{"compound": "ordered Cs0.5K0.5EuSb", "space_group": "P4mm", "method": "r2SCAN+rVV10", "average Bader volume of Cs [Å^3]": 44.7, "average Bader volume of K [Å^3]": 28.6, "average Bader volume of Eu [Å^3]": 25.9, "average Bader volume of Sb [Å^3]": 66.1}
{"compound": "YFe10Si2", "space_group": "Immm", "method": "r²SCAN", "average Bader volume of Y [Å^3]": 14.0, "average Bader volume of Fe [Å^3]": 12.3, "average Bader volume of Si [Å^3]": 15.5}
{"compound": "BiAgTi6", "space_group": "Amm2", "method": "r²SCAN", "average Bader volume of Ti [Å^3]": 14.9, "average Bader volume of Ag [Å^3]": 26.2, "average Bader volume of Bi [Å^3]": 29.7}
{"compound": "MoW2V", "space_group": "Immm", "method": "r²SCAN", "average Bader volume of V [Å^3]": 10.4, "average Bader volume of W [Å^3]": 17.1, "average Bader volume of Mo [Å^3]": 16.0}